DFT-r2SCAN predicts that IrNi3La2Si4 in P4mm has a real permittivity ε′ at 633 nm of -1.5 and an imaginary part of the dielectric function at 633 nm of 13.